Computed values

According to r2SCAN, hexagonal scandium molybdenum oxide Sc2MoO5 [No. 194] (remark: the magnetic order is undecided) has a largest local moment of 0.46 μB, a μ0M of 0.12 T, an absolute value of the spin polarization at EF of 81 % and an energy of the lowest non-ferromagnetic order relative to the ferromagnetic state of 0.0 meV per magnetic atom.

At the r²SCAN+rVV10 level, orthorhombic YMgCo2Ni2 intermetallic [No. 44] shows a largest local moment of 1.62 μB, a μ0M of 0.46 T, an absolute value of the spin polarization at EF of 13 % and an energy of the lowest non-ferromagnetic order relative to the ferromagnetic state of 33 meV per magnetic atom.

According to r2SCAN, rhombohedral Mg2ZrAu intermetallic [No. 148] has a largest local moment of 0.57 μB, a μ0M of 0.13 T, an absolute value of the spin polarization at EF of 27 % and an energy of the lowest non-ferromagnetic order relative to the ferromagnetic state of 10 meV per magnetic atom.

In experiments on Fe2NiPt (L1_0, P4/mmm), the saturation magnetisation is 1.66 T (film on MgO, nominal 25 at.% Ni, SQUID magnetometry). According to r2SCAN, Fe2NiPt [P4/mmm] has a largest local moment of 3.13 μB, a μ0M of 1.65 T, an absolute value of the spin polarization at EF of 56 % and an energy of the lowest non-ferromagnetic order relative to the ferromagnetic state of 8 meV per magnetic atom.

At the r2SCAN level, orthorhombic Fe2Co3Al intermetallic [No. 65] shows a largest local moment of 3.02 μB, a μ0M of 1.70 T, an absolute value of the spin polarization at EF of 97 % and an energy of the lowest non-ferromagnetic order relative to the ferromagnetic state of 178 meV per magnetic atom.

According to r2SCAN, tetragonal iron cobalt zinc silicide FeCo4ZnSi2 [No. 123] has a largest local moment of 2.90 μB, a μ0M of 0.84 T, an absolute value of the spin polarization at EF of 47 % and an energy of the lowest non-ferromagnetic order relative to the ferromagnetic state of 24 meV per magnetic atom.

At the r2SCAN level, AgNiVO4 [P4122] (remark: the magnetic order is undecided) shows a largest local moment of 1.63 μB, a μ0M of 0.29 T and an energy of the lowest non-ferromagnetic order relative to the ferromagnetic state of 0.0 meV per magnetic atom.

According to r²SCAN+rVV10, rhombohedral nickel selenide NiSe [No. 160] (remark: the magnetic order is undecided) has a largest local moment of 0.42 μB, a μ0M of 0.00 T, an absolute value of the spin polarization at EF of 0.00 % and an energy of the lowest non-ferromagnetic order relative to the ferromagnetic state of -2.7 meV per magnetic atom.